r²SCAN+rVV10 gives RbSb2F7 [No. 14] (remark: without LO-TO splitting) a highest-frequency Γ mode without LO–TO splitting of 571 1/cm.
r²SCAN predicts that MgYCu2 [No. 225] has a softest optical mode frequency at q = 0 (negative if unstable) of 79.91 1/cm.